Simulation summary

formula & symmetry & theory & result \\
\hline
Au2MgGeSe4 & I-42m, tetragonal & PET-MAD-S 1.6 (machine-learned potential) & ΔH_f -0.38 eV atom⁻¹ \\
TaMo4 intermetallic & I4/mmm, tetragonal & DFT (r2SCAN) & reflectivity at 450 nm 58 %; reflectivity at 550 nm 59 %; reflectivity at 633 nm 61 %; reflectivity at 650 nm 62 % \\